formula, space group, method, result
MgAu₂Sn, Fm-3m, MACE-MPA-0 (machine-learned potential), volume of the unit cell (16 atoms) 320.4 Å³; volume per atom 20.03 Å³
hexagonal germanium(IV) oxide, -, PET-MAD-S 1.6 (machine-learned potential), volume of the unit cell 123.1 Å³; number of formula units Z 3; volume per atom 13.68 Å³